monoclinic C6H6CuIN2O (P21/c)
functional: r2SCAN+rVV10
m*_DOS (electrons): 15 m_e
effective density of states for electrons at room temperature: 1.5e+21 cm^-3
energy separation to the next conduction band: 0.00 eV
valence-band hole effective mass: 1.4 m_e
density-of-states mass m_d* for holes: 4.8 m_e
valence-band effective DOS at room temperature: 2.7e+20 cm^-3

orthorhombic HfTiCu intermetallic (Cmmm)
functional: HSE06
electronic DOS in a window of about ±0.2 eV centered on the Fermi energy: 0.324 states/eV per atom